Calculated properties

6H-zinc sulfide (space group P63mc), interstitial S (S_i), optimal growth conditions for forming the defect
functional: r2SCAN with HSE06 band edges
formation energy with the Fermi level at midgap: 2.21 eV

TmAgSe2 (space group P212121), interstitial H, in the growth that favours it most
functional: r2SCAN with HSE06 band edges
formation energy with the Fermi level at midgap: 1.77 eV